First-principles data

r2SCAN predicts that NdAlO3 (R-3c) has a density of 6.87 g/cm^3 and a signed distance to the hull of all other phases (positive above) of -74 meV per atom. In the lab, it shows a density of 7030 kg/m³, or 7.03 g/cm³. r2SCAN gives C15 CaIr2 a Curie temperature of 101 K, a magnetic transition temperature from mean-field theory (MFT) of 120 K, a θCW of 120 K and a bandwidth of the spin-wave dispersion of 382 meV.